Simulation summary

YMg5Pt6 in P2/m | r²SCAN | formation energy -0.94 eV per atom